[r2SCAN+SOC] SC16 GaAs (Pa-3, cubic), electrons as charge carriers (remark: The undoped crystal's own electrons and holes change the coefficient by 10 μV/K or more up to 10¹⁸ per cm³ at 300 K, up to 10¹⁹ at 600 K and up to 10¹⁹ at 900 K, and the second set's often at heavier doping and lower temperature too. Those values hang on the gap, and on giving electrons and holes the same relaxation time. r2SCAN can close a real gap): peak τ-scaled power factor σS²/τ at 600 K under the constraint abs(S) ≥ 100 μV K⁻¹ = 28 ×10¹⁰ W/(m K² s)
[HSE06+SOC] Ag2SiSe3 (Cc), electrons: peak τ-scaled power factor σS²/τ at 900 K under the constraint abs(S) ≥ 100 μV K⁻¹ = 9.4 ×10¹⁰ W/(m K² s)
[HSE06+SOC] Al2Ca3O6 (I4/mmm, tetragonal), electrons as charge carriers: peak τ-scaled power factor σS²/τ at 300 K under the constraint abs(S) ≥ 100 μV K⁻¹ = 3.7 ×10¹⁰ W/(m K² s)
[HSE06+SOC] K2SiO2N2H4 (P21/c, monoclinic), electrons as charge carriers: (S²σ/τ)_max at T = 300 K = 2.9 ×10¹⁰ W/(m K² s), (S²σ/τ)_max at T = 600 K = 8.0 ×10¹⁰ W/(m K² s), (S²σ/τ)_max at T = 900 K = 15 ×10¹⁰ W/(m K² s)
[r2SCAN+SOC] CaAgVO4 (Pnma), electrons: (S²σ/τ)_max at T = 300 K = 8.4 ×10¹⁰ W/(m K² s), (S²σ/τ)_max at T = 600 K = 17 ×10¹⁰ W/(m K² s), (S²σ/τ)_max at T = 900 K = 21 ×10¹⁰ W/(m K² s)
[r2SCAN+SOC] Cu2AgSbS4 (I-42m, tetragonal), holes in the valence band (remark: The undoped crystal's own electrons and holes change the coefficient by 10 μV/K or more up to 10¹⁹ per cm³ at 300 K, up to 10²⁰ at 600 K and up to 10²⁰ at 900 K, and the second set's often at heavier doping and lower temperature too. Those values, of which some even have their sign reversed, hang on the gap, and on giving electrons and holes the same relaxation time. r2SCAN usually makes a gap too narrow. HSE06 gives these bands a gap of 0.72 eV): (S²σ/τ)_max at T = 300 K = 14 ×10¹⁰ W/(m K² s), (S²σ/τ)_max at T = 600 K = 43 ×10¹⁰ W/(m K² s), (S²σ/τ)_max at T = 900 K = 68 ×10¹⁰ W/(m K² s)
[r2SCAN+SOC] CaO2 (Immm, orthorhombic), electrons as charge carriers: (S²σ/τ)_max at T = 300 K = 17 ×10¹⁰ W/(m K² s), (S²σ/τ)_max at T = 600 K = 49 ×10¹⁰ W/(m K² s), (S²σ/τ)_max at T = 900 K = 80 ×10¹⁰ W/(m K² s)
[HSE06+SOC] calcium ferrite-type MgAl2O4 (Pnma), holes: (S²σ/τ)_max at T = 300 K = 21 ×10¹⁰ W/(m K² s), (S²σ/τ)_max at T = 600 K = 33 ×10¹⁰ W/(m K² s), (S²σ/τ)_max at T = 900 K = 38 ×10¹⁰ W/(m K² s)
[HSE06+SOC] ScYTeO6 (P-31c, trigonal), electrons as charge carriers: (S²σ/τ)_max at T = 300 K = 18 ×10¹⁰ W/(m K² s), (S²σ/τ)_max at T = 600 K = 36 ×10¹⁰ W/(m K² s), (S²σ/τ)_max at T = 900 K = 45 ×10¹⁰ W/(m K² s)
[HSE06+SOC] GeSe2 (Ibam, orthorhombic), holes in the valence band: (S²σ/τ)_max at T = 300 K = 15 ×10¹⁰ W/(m K² s), (S²σ/τ)_max at T = 600 K = 31 ×10¹⁰ W/(m K² s), (S²σ/τ)_max at T = 900 K = 41 ×10¹⁰ W/(m K² s)
[HSE06+SOC] SbO5P (C2/c, monoclinic), electrons as charge carriers: (S²σ/τ)_max at T = 300 K = 3.2 ×10¹⁰ W/(m K² s), (S²σ/τ)_max at T = 600 K = 8.8 ×10¹⁰ W/(m K² s), (S²σ/τ)_max at T = 900 K = 16 ×10¹⁰ W/(m K² s)
[r2SCAN+SOC] Pt3Si (Pnma, orthorhombic), electrons as charge carriers (remark: The undoped crystal's own electrons and holes change the coefficient by 10 μV/K or more up to 10²¹ per cm³ at 300 K, up to 10²¹ at 600 K and up to 10²¹ at 900 K, and the second set's often at heavier doping and lower temperature too. Those values, of which some even have their sign reversed, hang on the overlap, and on giving electrons and holes the same relaxation time): (S²σ/τ)_max at T = 300 K = 1.4 ×10¹⁰ W/(m K² s), (S²σ/τ)_max at T = 600 K = 1.9 ×10¹⁰ W/(m K² s), (S²σ/τ)_max at T = 900 K = 2.0 ×10¹⁰ W/(m K² s)
[r2SCAN+SOC] antiperovskite AlY3C, electrons as charge carriers (remark: The undoped crystal's own electrons and holes change the coefficient by 10 μV/K or more up to 10²⁰ per cm³ at 300 K, up to 10²⁰ at 600 K and up to 10²¹ at 900 K, and the second set's often at heavier doping and lower temperature too. Those values hang on the overlap, and on giving electrons and holes the same relaxation time. r2SCAN can close a real gap. HSE06 gives these bands no gap): (S²σ/τ)_max at T = 300 K = 4.6 ×10¹⁰ W/(m K² s), (S²σ/τ)_max at T = 600 K = 16 ×10¹⁰ W/(m K² s), (S²σ/τ)_max at T = 900 K = 27 ×10¹⁰ W/(m K² s)
[HSE06+SOC] Ca2B2O5 (P21/c, monoclinic), holes in the valence band: (S²σ/τ)_max at T = 300 K = 13 ×10¹⁰ W/(m K² s), (S²σ/τ)_max at T = 600 K = 15 ×10¹⁰ W/(m K² s), (S²σ/τ)_max at T = 900 K = 15 ×10¹⁰ W/(m K² s)
[HSE06+SOC] Bi2GeSe4 (R-3m, rhombohedral), electrons as charge carriers: (S²σ/τ)_max at T = 300 K = 1.8 ×10¹⁰ W/(m K² s), (S²σ/τ)_max at T = 600 K = 7.9 ×10¹⁰ W/(m K² s), (S²σ/τ)_max at T = 900 K = 24 ×10¹⁰ W/(m K² s)
[HSE06+SOC] ZnAs2F12 (P-1, triclinic), holes in the valence band (remark: The holes are so heavy that they may hop rather than move in bands, which the calculation assumes): (S²σ/τ)_max at T = 300 K = 12 ×10¹⁰ W/(m K² s), (S²σ/τ)_max at T = 600 K = 10 ×10¹⁰ W/(m K² s), (S²σ/τ)_max at T = 900 K = 9.1 ×10¹⁰ W/(m K² s)